Calculated properties

Formula; Symmetry; Theory; Highest principal refractive index n_max (1310 nm)
tetragonal Cu2BeSiTe4; I-4, tetragonal; r2SCAN with the gap of HSE06, with independent particles; 3.17